DFT results

r²SCAN, from the optical spectrum gives Pd4ZnAl3 [I4/mmm] a Drude plasma frequency of 8.09 eV.
r²SCAN, from the optical spectrum gives Hg2TeF5 [Cm] a Drude plasma frequency of 3.34 eV.